| Compound | Space group | Case | Method | Remark | Result |
|---|---|---|---|---|---|
| HgGa4As4S | R3m | holes | r²SCAN+SOC | The undoped crystal's own electrons and holes change the coefficient by 10 μV/K or more up to 10¹⁸ per cm³ at 900 K, and the second set's often at heavier doping and lower temperature too. Those values hang on the gap, and on giving electrons and holes the same relaxation time. r2SCAN usually makes a gap too narrow. HSE06 gives these bands a gap of 1.01 eV | Seebeck coefficient at 300 K (doping 1e+18 per cm³) 351 μV/K; Seebeck coefficient at 300 K (doping 1e+19 per cm³) 186 μV/K; Seebeck coefficient at 300 K (doping 1e+20 per cm³) 85 μV/K; Seebeck coefficient at 300 K (doping 1e+21 per cm³) 39 μV/K |
| orthorhombic HgCu₂GeSe₂S₂ | #42 | n-type carriers | HSE06+SOC | - | highest power factor over relaxation time (with a coefficient of at least 100 microvolt per K, 300 K) 1.3 ×10¹⁰ W/(m K² s); highest power factor over relaxation time (with a coefficient of at least 100 microvolt per K, 600 K) 3.6 ×10¹⁰ W/(m K² s); highest power factor over relaxation time (with a coefficient of at least 100 microvolt per K, 900 K) 13 ×10¹⁰ W/(m K² s) |